DFT results

[r²SCAN+U] α-PbO2-type MnF2: mean phonon frequency (Mn) = 201 cm-1, mean phonon frequency (F) = 264 cm-1